First-principles data

| compound | space group | case | functional | remark | result |
|---|---|---|---|---|---|
| In2AuEu | Cmcm, No. 63 | - | DFT (r2SCAN) | - | bulk modulus B 61 GPa |
| Ba2TaO4 | I4/mmm | - | DFT (r2SCAN) | - | cell volume per atom 16.0 Å³ per atom |
| Ni3HfO5 | Pc | - | r2SCAN+U | - | largest site-resolved magnetic moment 1.66 μB; μ0M 0.00 T; energy by which FM order is favored over the best competing order -91 meV per magnetic atom |
| K3FeP2O8 | P-3m1, No. 164 | - | r2SCAN+U | - | Fe-site Vzz 1.91 ×10²¹ V/m²; ηQ(Fe) 0.01; P-site Vzz -3.13 ×10²¹ V/m²; ηQ(P) 0.01 |
| Au2Y5Te2 | Cmce, No. 64 | - | r2SCAN+rVV10 | - | μ_Au 0.03 μB |
| Sr6YRh(BO3)6 | R-3 | at 300 K | DFT (r2SCAN) | - | median free path ℓ of the phonons that carry heat 23 nm; median velocity of the phonons responsible for heat conduction 3.0 km/s; median τ of heat-carrying phonons 6.1 ps |
| HfSiO4 glass | - | In-on-Si substitution | hybrid DFT (HSE06) | this method failed its lab check; a learned potential made the glass | site-to-site spread (1σ) of the (0/-1) transition level above the valence band maximum 0.41 eV; site-to-site spread (1σ) of the (-1/-2) transition level above the valence band maximum 0.69 eV; site-to-site spread (1σ) of the (-2/-3) transition level above the valence band maximum 0.52 eV; site-to-site spread (1σ) of the (-1/-3) transition level above the valence band maximum 0.57 eV |
| CsPbCO3H | P-6m2, No. 187 | at p = 3 GPa | HSE06@PBE | - | calculated band-gap energy 1.64 eV |